Mn3RuN [P-4m2], double counting: fixed, bands: r2scan, kelvin: 600 | r2SCAN+DMFT at 600 K with a fixed double counting, paramagnetic | energy gap from paramagnetic DMFT: 0.0 eV | largest screened local moment along one axis from paramagnetic DMFT: 0.80 μB | largest instantaneous local magnetic moment along one axis from DMFT: 2.20 μB